Cs2F10OSb2 in P2/c, #13 by r2SCAN → linear pressure coefficient of Eg 36.8 meV/GPa, theoretical bandgap volume deformation potential αV -0.58 eV, theoretical direct band gap deformation potential ∂Eg,dir/∂ln V -0.70 eV, hydrostatic bulk modulus 15.8 GPa
Mo2STe3 in P-6m2, #187, Mo(Te) (q = 0) (site 3 of 3), supercell of 36 atoms by LDA (remark: doubtful) → total magnetic moment per cell 0.366 μ_B, largest single-site spin moment (m_max) 0.179 μ_B
Co2Ni13 in P-1, #2 by r2SCAN → closest Co–Co contact distance 2.41 Å, closest Co–Ni contact distance 2.45 Å, closest Ni–Ni contact distance 2.45 Å
AsCuGa2Se2 in I-4m2, #119 by r2SCAN → atomic volume 22 Å3/atom